{"formula": "Ca1 Lu2 S4", "sg": "Pnma", "xc": "HSE06 hybrid DFT", "theoretical minimum direct band gap [eV]": 2.43, "theoretical E_g (with SOC) [eV]": 2.42}